{"compound": "C14H14O4", "space_group": "P-1", "method": "r2SCAN+rVV10", "NN H–O separation [Å]": 1.01, "NN C–H separation [Å]": 1.08, "NN C–O separation [Å]": 1.24, "shortest C–C distance [Å]": 1.34}